Computed values

Compound	Space group	Theory	Elastic Debye temperature [K]
Co2NiAl3	C2/m	BEEF-vdW	552.6
tetragonal Cd2ZnSeTe2	I-4m2	DFT-LDA	193.3